Simulation summary

| Compound | Symmetry | System | Theory | Remark | Result |
|---|---|---|---|---|---|
| monoclinic Zr3O3N2 | Cm, monoclinic | O vacancy defect, 2a site (0.9, 0, 0.55), most favorable growth conditions for the defect | r2SCAN with HSE06 band edges | further charges may be stable | defect formation energy at the valence band maximum (q = +2) -2.83 eV; defect formation energy at the valence band maximum (q = 0) 2.27 eV |
| trigonal SrFeCr2O8 | P-3m1, trigonal | -2% uniaxial strain parallel to [11-20] | mTASK | - | mean density of states in a window of roughly ±0.4 eV centred on EF 0.262 states/eV per atom; spin polarization near the Fermi level -99.94 %; largest atomic spin magnetic moment 4.125 μ_B |
| trigonal K3Mn2InCl9 | P-3m1, trigonal | - | r2SCAN+U+rVV10 | - | net magnetization 0.00 Bohr magnetons per atom |
| monoclinic CeAg2SnBr8 | P2/m, monoclinic | - | r2SCAN+rVV10 | - | cell volume per atom 31.1 Å^3/atom |
| triclinic CuZn3InS5 | P1, triclinic | Nd atom occupying an In lattice site, 1a site (1.0, 0.6, 0.2), most favorable growth conditions for the defect | r2SCAN with HSE06 band edges | - | E_form (EF at midgap) 1.20 eV |
| monoclinic Sr2ScTaO6 | P2_1/c, monoclinic | - | r2SCAN+SOC | - | valence-band spin-splitting energy 0.00 meV; VB spin-splitting coefficient α 0.00 eV Å; energy separation of the spin-split conduction bands 0.00 meV; conduction band spin splitting parameter αc 0.00 eV Å |
| zinc-blende GaAs | F-43m | Ga on As's site next to S on As's site | HSE06 hybrid DFT | shallow levels aren't counted | highest thermodynamically stable charge state 1 e; minimum stable charge -1 e |
| hexagonal La2PdAgGe2 | P-6m2, hexagonal | - | WC | - | mean density of states in a window of roughly ±0.2 eV centred on EF 0.679 states/eV per atom |
| monoclinic KAg4F7 | Cm, monoclinic | - | HSE06 hybrid DFT | - | calculated minimum vertical gap between the valence and conduction bands 2.09 eV |
| orthorhombic Cu2InF6 | Pnnm, orthorhombic | - | r2SCAN meta-GGA | - | elastic tensor component C44 17.1 GPa; elastic tensor component C55 16.7 GPa; elastic tensor component C66 13.7 GPa |
| PrTaO4 | P21/c | - | r2SCAN meta-GGA | - | mean LO phonon frequency ωLO 70 meV |
| orthorhombic NbV5 | Cmmm, orthorhombic | - | DFT (PBEsol) | - | bulk modulus B0 190 GPa |
| Hg2PBrCl | C2/m | - | r2SCAN+rVV10 | - | conduction-band density-of-states effective mass 0.50 m₀; effective conduction band density of states (300 K) 8.9e+18 cm⁻³; E_CB2 − E_CB1 0.86 eV; hole effective mass 0.93 m₀; mh* (DOS) 2.7 m₀; hole effective density of states (Nv) at 300 K 1.1e+20 cm⁻³ |
| tetragonal BaPt2S3 | P4_12_12, tetragonal | Cl atom occupying a S lattice site, site multiplicity 8, Wyckoff letter b, coordinates 0.17, 0.26, 0.75 | DD-RSH-CAM | - | (0/+) CTL above the VBM 1.82 eV; (0/+) CTL below the CBM 0.67 eV; (−/0) CTL above the VBM 2.16 eV; (−/0) CTL below the CBM 0.33 eV |
| orthorhombic C12H8O4S4 | C222_1, orthorhombic | - | BLYP+D3 | - | conduction-band effective mass 1.85 m₀ |
| Na3GeSe3 | P21/c | - | r2SCAN+rVV10 | - | E above hull 0.0 meV atom⁻¹; energy of cohesion 3.24 eV atom⁻¹; density ρ 3.58 g/cm³ |
| Sr2ZnAl | R3m | - | r2SCAN+rVV10 | - | magnetisation μ0M 0.014 T; spin polarisation P(EF) 3 % |
| monoclinic Ca3Au7Ge4 | C2/m, monoclinic | - | r2SCAN meta-GGA | - | average Bader volume of Ca 13.6 Å^3; average Bader volume of Au 24.0 Å^3; average Bader volume of Ge 18.2 Å^3 |
| rhombohedral KLi3B4O8 | R-3, rhombohedral | for T = 300 K | r2SCAN meta-GGA | - | κph 2.2 W/m·K; lattice thermal conductivity without isotope scattering 2.2 W/m·K; κph with boundary scattering for 100 nm grains 1.7 W/m·K; thermal diffusivity of the lattice 0.91 mm²/s; volumetric heat capacity at constant volume 2.40 MJ/(m³ K); heat-capacity-weighted anharmonic linewidth (% of frequency) 3.1 |
| cubic NiRhTe | F-43m, cubic | - | r2SCAN meta-GGA | - | min. optical phonon freq. at Γ (imag. as negative) 146.2 cm^-1 |
| monoclinic Mg7Pd2Zn2 | C2/m, monoclinic | - | r2SCAN meta-GGA | - | perceptual lightness L* 89; a* 0.00; CIE b* 2; C* 2 |
| tetragonal InSb2O4Cl | P4/mmm, tetragonal | - | HSE06 hybrid DFT | - | median optical transition energy E_med 7.076 eV |
| rhombohedral CrGeTe3(0001) covered by rhombohedral NaYS2(0001) | - | - | r2SCAN+rVV10 | - | interfacial work of separation 0.30 J/m²; shortest interatomic distance across the interface 3.26 angstrom; interface dipole -1.15 eV |
| orthorhombic Ti3MoAu | Cmcm, orthorhombic | - | r2SCAN meta-GGA | - | Ti 3d partial density of states at the Fermi level per eV per Ti atom 0.70; Mo 4d partial density of states at the Fermi level per eV per Mo atom 0.40; Au 5d partial density of states at the Fermi level per eV per Au atom 0.21 |